ordered In0.5Al0.5GaS3 (space group Cm), +0.75% [010] uniaxial strain by PET-OMat-S (machine-learned potential) → strain energy per atom 0.371 meV per atom, uniaxial stress (+ tensile, − compressive) 0.773 GPa